Formula & Space group & Method & Result \\
\hline
PbTi2SnO6 & P4/mmm & GGA-PBEsol & cell volume 119.7 Å³; number of formula units Z 1 \\
YPt2Sn & P63/mmc & GGA-PBEsol & volume of the conventional unit cell (Z = 2) 157.8 Å³ \\
NaSb2Te4 & R-3m & r2SCAN+rVV10 & cell volume V (hexagonal axes) 665.1 Å³; number of atoms in the cell 21 \\
Zn2Cu intermetallic & P4/nmm & GGA-PBEsol & conventional cell volume 77.69 Å³; number of formula units Z 2 \\
Pb2V3O9 & Cc & r2SCAN+U & volume of the conventional unit cell 766.1 Å³; number of formula units Z 4 \\
Ag4Hf3O8 (silver hafnium oxide) & R-3m & GGA-PBE & conventional cell volume (hexagonal axes, 45 atoms) 697.5 Å³; volume per atom 15.50 Å³ \\
HfTaW4C4 (hafnium tantalum tungsten carbide) & P2/m & HISS & unit-cell volume 118.7 Å³; number of atoms in the cell 10 \\
SrZnGe (strontium zinc germanide) & P63/mmc & r²SCAN & cell volume 146.7 Å³; number of formula units Z 2 \\
Li3Zr3N5 & R3m & r²SCAN & cell volume V (hexagonal axes) 376.9 Å³; number of atoms in the cell 33 \\
ReCdO4F & C2/m & r²SCAN & cell volume 466.8 Å³; number of formula units Z 4 \\
CaPb7Ti8O24 (calcium lead titanium oxide) & P4mm & B3LYP & volume of the unit cell (Z = 1) 568.0 Å³ \\
AgAuS (silver gold sulfide) & P21/m & r²SCAN & unit cell volume 137.0 Å³; number of formula units Z 2 \\
Ca3MgCu3 & P21/m & r²SCAN & volume of the unit cell 349.6 Å³; number of formula units Z 2 \\
ZrMgK2Se2S2 & P2/m & GGA-PBEsol & unit cell volume 192.8 Å³; number of atoms in the cell 8 \\
Sn3Ge5 (tin germanide) & P-43m & MACE-MPA-0 (machine-learned potential) & volume of the conventional unit cell 219.0 Å³; number of formula units Z 1 \\
Sr3MnBi2O9 (strontium manganese bismuth oxide) & P-3m1 & r²SCAN & unit cell volume 211.3 Å³; number of atoms in the cell 15 \\
KZnSb & P63/mmc & r2SCAN+rVV10 & volume of the unit cell 182.5 Å³; number of formula units Z 2 \\
CdBa2TeS6 & I4/m & GGA-PBEsol & volume of the conventional unit cell 513.2 Å³; number of formula units Z 2 \\
TiW4 intermetallic & P-1 & PET-OMAD-S (machine-learned potential) & conventional cell volume (Z = 1) 78.16 Å³ \\
Mn3Co2O5 (manganese cobalt oxide) & R-3m & GGA-PBE & unit cell volume (hexagonal axes) 303.8 Å³; number of formula units Z 3 \\
Ba2Sr4TiO8 (barium strontium titanium oxide) & I4/mmm & LAK & volume of the conventional unit cell (30 atoms) 556.6 Å³ \\
LiLaSrSTe2 & Cmcm & GGA-PBEsol & cell volume V (24 atoms) 676.7 Å³; volume per atom 28.20 Å³ \\
Cs3FeCl5 (cesium iron chloride) & Cmcm & r2SCAN+U+rVV10 & unit-cell volume (36 atoms) 1104 Å³ \\
SnGeSeTe & R3m & PET-OMat-S (machine-learned potential) & unit-cell volume (hexagonal axes) 342.1 Å³; number of formula units Z 3 \\
LaGdY2Bi2 & C2/m & r²SCAN & cell volume (Z = 2) 367.0 Å³ \\
Pt & Fm-3m & LDA & unit-cell volume (4 atoms) 59.40 Å³; volume per atom 14.85 Å³ \\
SnPb2STe2 & P-3m1 & PET-OMAD-S (machine-learned potential) & unit-cell volume (Z = 1) 179.8 Å³; volume per atom 29.97 Å³ \\
Cs2KRhF6 (cesium potassium rhodium fluoride) & Fm-3m & GGA-PBEsol & volume of the unit cell 730.5 Å³; number of formula units Z 4 \\
Mg7B (magnesium boride) & Cmcm & r²SCAN & volume of the conventional unit cell (Z = 4) 647.0 Å³ \\
InSb3N2As2 & P3m1 & r2SCAN-L & conventional cell volume (Z = 1) 214.2 Å³ \\
Ag6GeO4(SO4) & I41/amd & r²SCAN & unit-cell volume (64 atoms) 891.5 Å³; volume per atom 13.93 Å³ \\
Hf6C5 (hafnium carbide) & C2/m & r²SCAN & unit-cell volume 300.1 Å³; number of atoms in the cell 22; volume per atom 13.64 Å³ \\